First-principles data

At the DFT-r2SCAN level, HoK2O8P2Rb (space group P-3m1) shows a unit-cell volume of 212.7 Å³ and a number of formula units Z of 1.
At the MACE-MPA-0 (machine-learned potential) level, CdTiTa (space group P4/nmm) shows a cell volume of 113.5 Å³ and a number of formula units Z of 2.
At the r²SCAN+rVV10 level, CaGe2O5 (space group P-1) shows a volume of the conventional unit cell (16 atoms) of 179.7 Å³.
According to r²SCAN+D3(BJ)-ATM, As2BaHfO8 (space group C2/m) has a conventional cell volume of 375.8 Å³ and a number of formula units Z of 2.
According to DFT-PBE, AlAsGaN (space group R3m) has a cell volume V (hexagonal axes, Z = 3) of 205.6 Å³.
At the DFT-r2SCAN level, the barium nickel germanide BaNiGe3 (space group I4mm) shows a unit cell volume of 202.7 Å³, a number of atoms in the cell of 10 and a volume per atom of 20.27 Å³.
At the r²SCAN+rVV10 level, Li4H2B4O9 (space group C2) shows a unit-cell volume of 271.7 Å³ and a number of atoms in the cell of 38.
At the DFT-HSE06 level, the strontium calcium tin oxide SrCaSn2O6 (space group Imm2) shows a conventional cell volume of 256.8 Å³, a number of formula units Z of 2 and a volume per atom of 12.84 Å³.
According to PET-OMat-S (machine-learned potential), Rb2Se2Te (space group Cmc21) has a cell volume V (20 atoms) of 744.3 Å³.
At the DFT-PBEsol level, intermetallic TaIrTiAl (space group F-43m) (remark: not the ground state) shows a volume of the conventional unit cell (16 atoms) of 246.3 Å³ and a volume per atom of 15.39 Å³.
According to DFT-PBE, the magnesium tin antimonide MgSnSb2 (space group Ima2) has a volume of the conventional unit cell of 442.3 Å³ and a number of atoms in the cell of 16.
At the DFT-r2SCAN level, CsO12P3Zr2 (space group R-3c) shows a volume of the unit cell (hexagonal axes) of 1615 Å³ and a number of formula units Z of 6.
According to r²SCAN+rVV10, Cl8H2KPd (space group P-1) has a volume of the unit cell of 276.0 Å³ and a number of formula units Z of 1.
At the r²SCAN+rVV10 level, the copper palladium oxide CuPd3O4 (space group Cmmm) shows a volume of the unit cell of 190.9 Å³, a number of formula units Z of 2 and a volume per atom of 11.93 Å³.
According to DFT-r2SCAN, intermetallic La2YNi4Ga2 (space group C2/m) has a conventional cell volume of 340.2 Å³, a number of formula units Z of 2 and a volume per atom of 18.90 Å³.
According to PBE+U, Mg2SnSiO6 (space group R3) has a cell volume V (hexagonal axes) of 308.6 Å³, a number of atoms in the cell of 30 and a volume per atom of 10.29 Å³.
According to DFT-r2SCAN, Y2Tc3Os (space group R-3m) has a volume of the unit cell (hexagonal axes, Z = 3) of 328.0 Å³.
According to DFT-r2SCAN, the lead titanium oxide PbTi15O32 (space group P-4m2) has a unit cell volume (Z = 1) of 561.1 Å³.
According to DFT-PBEsol, intermetallic CaYPt2 (space group C2) has a unit cell volume (8 atoms) of 174.0 Å³.
According to OFR2, the strontium phosphide SrP (space group P-6m2) has a cell volume V (4 atoms) of 112.1 Å³ and a volume per atom of 28.02 Å³.
At the DFT-r2SCAN level, intermetallic CuAl5 (space group Pmmm) shows a conventional cell volume of 90.60 Å³, a number of formula units Z of 1 and a volume per atom of 15.10 Å³.
According to DFT-r2SCAN, ZrAgAl (space group P-62m) has a volume of the unit cell (Z = 3) of 168.3 Å³ and a volume per atom of 18.70 Å³.
According to DFT-PBEsol, CHf2S MAX phase has a volume of the conventional unit cell of 116.4 Å³ and a number of atoms in the cell of 8.
At the PBE+SOC level, the tantalum molybdenum nitride TaMo2N3 (space group P-3m1) shows a conventional cell volume (Z = 2) of 124.2 Å³.